Simulation summary

r2SCAN+rVV10 gives Sr4P2Se (Fd-3m) an isochoric heat capacity (50 K) of 67.9 J/(mol K), an isochoric heat capacity (100 K) of 123.9 J/(mol K), an isochoric heat capacity (200 K) of 158.2 J/(mol K), an isochoric heat capacity (298 K) of 166.6 J/(mol K), an isochoric heat capacity (600 K) of 172.9 J/(mol K) and an isochoric heat capacity (1000 K) of 173.6 J/(mol K).
DFT (r2SCAN) gives LaAgO2 (P63/mmc) an isochoric heat capacity (50 K) of 28.4 J/(mol K), an isochoric heat capacity (100 K) of 50.0 J/(mol K), an isochoric heat capacity (200 K) of 74.8 J/(mol K), an isochoric heat capacity (298 K) of 86.0 J/(mol K), an isochoric heat capacity (600 K) of 96.0 J/(mol K) and an isochoric heat capacity (1000 K) of 98.4 J/(mol K).
PBEsol+DMFT gives LuCuCoP2 (F222) an electronic heat capacity coefficient γ of 4.375 mJ/(mol K²).
PBEsol+DMFT predicts that FeRu2Co5Ni2 (Cm) has an electronic heat capacity coefficient γ of 98.40 mJ/(mol K²).
DFT-PBEsol predicts that B2 ScAl (Pm-3m) has a mean linear thermal expansion coefficient at 300 K of 12.82 10⁻⁶/K, a mean Grüneisen parameter at 300 K of 1.553, a heat capacity at constant pressure at 300 K of 46.56 J/(mol K) and an entropy at 298.15 K of 53.60 J/(mol K).
PBEsol+DMFT gives the (110) surface of Ti2CoPd (P4/mmm) (4.0 Å film) an electronic heat capacity coefficient γ of 17.536 mJ/(mol K²).
PBEsol+DMFT gives ordered Hf3Zr0.5Ti0.5N (P4/mmm) (P4/mmm configuration, 67% heteroatomic pairs) an electronic heat capacity coefficient γ of 12.940 mJ/(mol K²).
PET-OMAD-S (machine-learned potential) predicts that ZrAu (P4/nmm) has a lowest optical phonon at the zone centre (negative if imaginary) of 93.20 cm⁻¹, a mean linear thermal expansion coefficient at 300 K of 9.513 10⁻⁶/K, a mean Grüneisen parameter at 300 K of 1.811, a heat capacity at constant pressure at 300 K of 48.88 J/(mol K) and an entropy at 298.15 K of 79.42 J/(mol K).
DFT (r2SCAN) gives ZrWAl6 (P4/mmm) an energy above hull of 30 meV/atom, a cohesive energy of 4.73 eV/atom, a states at Fermi level of 0.31 per eV per atom, an unenhanced Sommerfeld coefficient of 5.92 mJ/(mol K²), a density of 5.67 g/cm³ and a formation energy with spin-orbit coupling of -0.324 eV/atom.
r2SCAN, quasi-harmonic to first order, at constant pressure, with the electrons' part, if any predicts that alpha-Y2Si2O7 (P-1) has a heat capacity at constant pressure at 300 K by r2SCAN of 188 J/(mol K).
DFT (r2SCAN) gives CaSc3Ru2 (P4/mmm) an energy above hull of 62 meV/atom, a cohesive energy of 4.87 eV/atom, a states at Fermi level of 0.54 per eV per atom, an unenhanced Sommerfeld coefficient of 7.68 mJ/(mol K²) and a density of 4.92 g/cm³.
PBEsol+DMFT gives a (001) surface slab of Hf2CoNi6 (approximately 12 Å thick, indexed in the unit cell of the ordered structure) an electronic heat capacity coefficient γ of 38.718 mJ/(mol K²).